Computed values

| crystal | symmetry | method | calculated electron polaron level relative to the valence band maximum, with any spin-orbit correction to Eg [eV] |
|---|---|---|---|
| K2BiF7 | P21/c | derived from HSE06, and from the study of self-trapping (r2SCAN, with the carrier's self-interaction removed), with any spin-orbit correction | 2.39 |
| Hf2TiO6 | Pbcn | derived from HSE06, and from the study of self-trapping (r2SCAN, with the carrier's self-interaction removed), with any spin-orbit correction | 3.50 |